Computed values

r2SCAN+rVV10 gives Bi$_{2}$SnS$_{4}$ in Pnma, no. 62 a unit cell volume (Z = 4) of 693.0 Å³.
r²SCAN predicts that Na2SrCd2 in I4/mmm has a unit cell volume (Z = 2) of 318.6 Å³.